At the r2SCAN+rVV10 level, TiRu2Ni [P4/mmm] shows a formation energy per atom of -0.31 eV/atom.
At the GGA-PBEsol level, Mn7Pd9 [#139] shows a majority-spin plasma energy of 2.2 eV, a N(EF) for majority spin of 0.25 per eV per atom, a λep for majority-spin carriers of 0.19, a λtr (majority spin) of 0.20, a plasma frequency of the minority-spin carriers of 2.0 eV and a minority-spin electronic density of states N_↓(EF) of 0.074 per eV per atom.
According to r2SCAN+rVV10, trigonal SrMg2N2(0001) deposited on rhombohedral Sb2Te3(0001) has a separation work of 0.49 J/m², a shortest interatomic distance across the interface of 2.99 Å and an interfacial dipole shift of -0.71 eV.
At the r2SCAN+rVV10 level, SbS8Cl3 [#2] shows a B/G of 1.78, a longitudinal elastic wave velocity (vl) of 2.70 km/s, a transverse speed of sound of 1.53 km/s, a vm of 1.70 km/s, a Debye characteristic temperature of 171 K and a κL,min of 0.36 W m-1 K-1.
According to r²SCAN, K3Cr11S18 [#12] (at a temperature of 600 K) has a median phonon mean free path for heat conduction of 5.9 nm, a median phonon group velocity (heat-carrying modes) of 2.4 km/s and a median τ of heat-carrying phonons of 2.6 ps.
According to HSE, TlBa2Ca3Cu4O11 [#25] has a max abs(m) in Cu atomic spheres of 0.61 μB.
According to r²SCAN, MoPd5 [#65] has a slope of ln(magnetic moment) vs. ln(volume) of 6.11 and a hydrostatic bulk modulus of 198 GPa.
According to r²SCAN, Ni5RuZn4 [#123] has an ε1 at 633 nm of -10 and an imaginary permittivity ε″ at 633 nm of 23.
At the DFT-LDA level, the neutral cobalt vacancy (12-fold site) in Zr4Co7Ge3Si3 [#160] (periodic cell with 34 atoms) (remark: doubtful: the average over energy may be far from the value at the Fermi level itself, and can even change the other way) shows a density of states N(E) averaged over approximately EF ± 0.4 eV of 0.550 states/eV per atom.
According to r²SCAN, Sc3NiC4 [#71] has a vibrational Helmholtz free energy at 50 K of 76 meV atom⁻¹, a vibrational Helmholtz free energy at 100 K of 75 meV atom⁻¹, a vibrational Helmholtz free energy at 200 K of 70 meV atom⁻¹, a vibrational Helmholtz free energy at 298 K of 57 meV atom⁻¹, a vibrational Helmholtz free energy at 600 K of -16 meV atom⁻¹ and a vibrational Helmholtz free energy at 1000 K of -167 meV atom⁻¹.
At the r²SCAN level, Au6Sn2Ge [#12] shows a plasma energy of 5.27 eV, a √⟨v_F²⟩ of 7.98 ×10⁵ m/s, a product of electrical resistivity ρ and carrier mean free path λ of 15.4 ×10⁻¹⁶ Ω m², a smallest intraband plasma frequency of 4.96 eV, a largest principal value of ωp of 5.74 eV and a product of resistivity and electron mean free path along the most favourable axis of 13.8 ×10⁻¹⁶ Ω m².
According to r2SCAN shifted to the HSE06 gap, erbium niobate [#15] has a long-wavelength index of refraction of 2.10, an ion-clamped dielectric constant of 4.43, an index of refraction at 589 nm of 2.15, a long-wavelength birefringence of 0.114, an optical anisotropy Δn (589 nm) of 0.124 and a constringence of 37.